- A-site-ordered perovskite LaCu$_{3}$Fe$_{4}$O$_{12}$, at T = 300 K: r²SCAN+U isotopically pure κ$_{ph}$ 14 W/m·K, isochoric heat capacity Cv 3.12 MJ/(m³ K), heat-capacity-weighted phonon–phonon linewidth in per cent of frequency 1.3, 100 × F$_{cubic}$/F$_{harmonic}$ at classical thermal displacements 14
- quadruple perovskite Fe4Cu3DyO12 (Im-3), temp. 300 K: r²SCAN+U isotopically pure κ$_{ph}$ 3.1 W/m·K, isochoric heat capacity Cv 3.18 MJ/(m³ K), heat-capacity-weighted phonon–phonon linewidth in per cent of frequency 3.2, 100 × F$_{cubic}$/F$_{harmonic}$ at classical thermal displacements 14